Calculated properties

r2SCAN+rVV10 run on alpha-lead(II) oxide (space group P4/nmm, #129) finished: unit cell volume (4 atoms) = 79.32 Å³
r2SCAN+U+rVV10 run on Cr₄Fe₂O₁₅ (space group C2, #5) finished: volume of the unit cell = 556.9 Å³, number of atoms in the cell = 42
DFT (r2SCAN) run on Ac₃SiS₂ (space group Pmma, #51) finished: cell volume = 736.3 Å³, number of atoms in the cell = 24, volume per atom = 30.68 Å³
DFT-PBEsol run on ZrGe₂C₃ (space group Imm2, #44) finished: volume of the conventional unit cell = 159.9 Å³, number of atoms in the cell = 12
GFN1-xTB (tight binding) run on AgBr3 (space group R-3m) finished: volume of the conventional unit cell (hexagonal axes, 12 atoms) = 377.9 Å³, volume per atom = 31.49 Å³
r2SCAN+U+rVV10 run on CoU₂F₁₀·8H₂O (space group P2₁/c, #14) finished: cell volume V (Z = 2) = 669.7 Å³
hybrid DFT (HSE06) run on BiAlO₃ (space group C2/m, #12) finished: unit cell volume (20 atoms) = 244.1 Å³
DFT-PBEsol run on ZrPd3Ge2Si2 (space group Pm) finished: conventional cell volume (8 atoms) = 126.2 Å³
PET-OMAD-S (machine-learned potential) run on cubic barium fluoride (space group Fm3̄m, #225) finished: unit cell volume (12 atoms) = 233.4 Å³
r2SCAN+rVV10 run on C6H10N8O12Sr (space group C2/c) finished: unit cell volume = 1436 Å³, number of formula units Z = 4
DFT-PBE run on Al₆TaNb (space group C2/m, #12) finished: unit-cell volume (16 atoms) = 255.9 Å³
DFT (r2SCAN) run on CdSc₃B₄O₁₂ (space group R32, #155) finished: volume of the unit cell (hexagonal axes, 60 atoms) = 652.2 Å³, volume per atom = 10.87 Å³
MACE-MPA-0 (machine-learned potential) run on Rb2CdZrO4 (space group I-4) finished: cell volume V (16 atoms) = 339.4 Å³
r2SCAN+rVV10 run on C₁₇H₁₃AgClN₃O₄S (space group P1̄, #2) finished: volume of the unit cell (Z = 2) = 802.4 Å³, volume per atom = 10.03 Å³
PET-MAD-S 1.6 (machine-learned potential) run on Sn₂GaAlBa (space group I4̄m2, #119) (remark: doubtful: it relaxed to a cell whose proportions differ from the given one's by over 8%) finished: unit cell volume (10 atoms) = 275.7 Å³
DFT (r2SCAN) run on CuZr₄Sc₃Si₅AsS₅ (space group Cmcm, #63) finished: conventional cell volume (76 atoms) = 1327 Å³, volume per atom = 17.46 Å³
PET-OMAD-S (machine-learned potential) run on TiTaSi2 (space group P-6m2) finished: volume of the conventional unit cell = 60.46 Å³, number of formula units Z = 1
PET-OMat-S (machine-learned potential) run on Eu6Pt2Au (space group P-31m) finished: cell volume = 321.7 Å³, number of formula units Z = 1
mBEEF run on YLiTe₂ (space group I4₁/amd, #141) finished: unit cell volume = 467.1 Å³, number of formula units Z = 4, volume per atom = 29.19 Å³
PBE+D3(BJ) run on NiBr2 (space group R-3m) finished: volume of the conventional unit cell (hexagonal axes) = 208.0 Å³, number of atoms in the cell = 9, volume per atom = 23.12 Å³
HISS run on Ti₂Ni₂BaO₇ (space group I4/mmm, #139) (remark: not the ground state) finished: volume of the unit cell (Z = 2) = 263.8 Å³
vdW-DF-cx run on LaSbO₄ (lanthanum orthoantimonate) (space group I4₁/a, #88) finished: conventional cell volume (24 atoms) = 343.2 Å³, volume per atom = 14.30 Å³
r2SCAN+rVV10 run on MoB2S4 (space group P-6m2) finished: cell volume = 108.8 Å³, number of atoms in the cell = 7
DFT (r2SCAN) run on Sn₃PtIr₂Ca₃ (space group P6̄2m, #189) finished: conventional cell volume (Z = 1) = 194.7 Å³
hybrid DFT (HSE06) run on Al₈CoFeMn₂ (space group I4/mmm, #139) (remark: doubtful) finished: unit-cell volume (Z = 2) = 310.0 Å³
DFT-PBEsol run on RhPt₇ (space group P4/mmm, #123) finished: unit cell volume (Z = 1) = 120.1 Å³
hybrid DFT (HSE06) run on CdNiCoMn (space group F4̄3m, #216) finished: volume of the unit cell (16 atoms) = 233.3 Å³
GFN1-xTB (tight binding) run on Al₂Ga₂NP₃ (space group Cm, #8) finished: cell volume V = 618.3 Å³, number of atoms in the cell = 32
PET-OMat-S (machine-learned potential) run on 18R-zinc sulphide finished: unit cell volume (hexagonal axes) = 727.7 Å³, number of formula units Z = 18, volume per atom = 20.21 Å³
DFT (r2SCAN) run on Ba4Sb6O19 (space group Pn-3) finished: cell volume (Z = 2) = 892.6 Å³, volume per atom = 15.39 Å³
DFT (r2SCAN) run on Ti8C3ON4 (space group R-3m) finished: cell volume (hexagonal axes) = 468.0 Å³, number of atoms in the cell = 48, volume per atom = 9.750 Å³
DFT (r2SCAN) run on NiVAs (space group Pnma, #62) finished: unit cell volume (Z = 4) = 158.8 Å³, volume per atom = 13.23 Å³